Within r²SCAN, the InSnBi (100) surface (space group I4mm) (3.6 Å thick) is found to have a density of states within about 0.2 eV of the Fermi level of 0.521 states/eV per atom.

Within HSE06, the Au3Ag2 (110) surface (space group I4/mmm) (8.1 Å thick) (remark: doubtful) is found to have a density of states within about 0.2 eV of the Fermi level of 0.212 states/eV per atom.

TaRuSi (space group Cmcm) was studied in mBEEF, where its density of states within about 0.2 eV of the Fermi level equals 0.570 states/eV per atom.

Within r²SCAN, Fe4AlSi3 (space group P4/mmm) is found to have a density of states within about 0.2 eV of the Fermi level of 0.334 states/eV per atom.